First-principles data

With r2SCAN shifted to the HSE06 gap, we obtain for Mo1 N4 Sr2 Zn1 [Pmmn] a RI (long-wavelength limit) of 2.43, an electronic part of the relative permittivity (εel) of 5.89, a real refractive index (589 nm) of 2.57, a zero-frequency electronic birefringence Δn(0) of 0.140, a Δn(589 nm) of 0.213 and a direct absorption onset at α = 1 μm⁻¹ of 2.60 eV.
With r2SCAN+rVV10, we obtain for cubic TaC(100) on cubic TaN(100), lattice match 2 a separation work of 1.71 J/m², a shortest distance across the interface of 2.15 Å and a Φ(TaC) − Φ(TaN) of 0.371 eV.
With DFT-HSE06, we obtain for a missing P atom (V_P) in Cd2 Ge1 P4 Si1 [I-4] (remark: further charges may be stable) a (3+/+) thermodynamic transition level above the valence band edge of 0.05 eV, a (3+/+) thermodynamic transition level below the conduction band edge of 2.03 eV, a (+/0) thermodynamic transition level above the valence band edge of 0.86 eV, a (+/0) thermodynamic transition level below the conduction band edge of 1.22 eV, a (0/−) thermodynamic transition level above the valence band edge of 0.92 eV and a (0/−) thermodynamic transition level below the conduction band edge of 1.16 eV.
Calculations on double perovskite strontium magnesium molybdenum oxide [I4/m] (at 300 kelvin) with DFT-r2SCAN yield a CV per unit volume of 2.65 MJ/(m³ K) and a percentage ratio of third-order to harmonic forces under classical thermal sampling of 14.